First-principles data

According to r2SCAN+rVV10, melt-quenched amorphous Ga2O3–SnO2 (66.7 mol% Ga2O3, 33.3 mol% SnO2) (remark: a learned potential made the glass) has a ρ of 5.630 g/cm^3, a tensile modulus of 130.050 GPa, a ⟨CN_cation⟩ of 4.902, a bond length (mean) of 1.939 Å and an E_form of -1.943 eV per atom.

At the DFT (r2SCAN) level, Mg4Pt15V (space group P4/mmm, #123) shows an average net Bader charge per Mg atom of 1.66 e, an average net Bader charge per V atom of 1.45 e and an average net Bader charge per Pt atom of -0.54 e.

At the r2SCAN + spin-orbit coupling level, Co6LaZn6 (space group Immm, #71) shows a spin part of the magnetisation of 0.55 T.

At the hybrid DFT (HSE06) level, CsF7Lu2 (space group Cmmm, #65) shows a calculated smallest direct band-gap energy Eg,dir of 8.81 eV, a bandgap calculated with spin–orbit coupling (SOC) of 8.73 eV and a calculated direct gap Eg,dir with spin-orbit coupling included of 8.73 eV.

According to r2SCAN+rVV10 shifted to the HSE06 gap, Br4Cl2NpRb2 (space group C2/m, #12) has a long-wavelength refractive index of 1.79, an optical dielectric constant of 3.20, a real part of the complex refractive index at 589 nm of 1.83, a long-wavelength Δn of 0.045, a birefringence Δn at 589 nm of 0.056 and a Vd of 26.

According to r2SCAN+rVV10, the Fm-3m Co2FeGa(111)/P-3m1 Ge2As2Te5(0001) interface (remark: this method failed a lab check: work of separation) has an interface separation energy of 2.23 J/m².

At the SCAN level, Ge3Sc2Se3Te3 (space group R3m, #160) shows a density of electronic states g(E) within roughly 0.4 eV on either side of the Fermi level of 0.204 states/eV per atom.

At the DFT (r2SCAN) level, Co2GaY3 (space group P4/mmm, #123) shows a ρλ product along the least favorable axis of 189 ×10⁻¹⁶ Ω m².

At the r2SCAN+rVV10 level, patronite S4V (space group C2/c, #15) shows a separation of the two highest valence bands in the VBM spin channel of 0.00 eV.

At the r2SCAN+U level, BaCaVF7 (space group P21/c) shows a conduction-band density-of-states effective mass of 20 mₑ, a CB effective density of states at room temperature of 2.2e+21 cm^-3, a spacing of the two lowest conduction bands in the spin channel of the CBM of 0.00 eV, an exchange splitting between the conduction band minima of the two spin channels of 1.24 eV, an effective hole mass for density of states calculations of 20 mₑ and an effective density of states in the valence band at room temperature of 2.3e+21 cm^-3.

According to r2SCAN+DMFT at 600 K with a fixed double counting, TcNi (space group P4/mmm) (double counting: fixed, kelvin: 600) has a proportion of states on the magnetic ions at the poorer edge of the DMFT band gap, defined as 0 if the gap is absent or set by a broad band of 0.00 %.

At the DFT (r2SCAN) level, Li2NbO6Ta (space group P4mm, #99) shows a nearest-neighbour Nb–O distance of 1.78 Å, a nearest-neighbour Ta–O distance of 1.81 Å and a nearest-neighbour Li–O distance of 2.09 Å.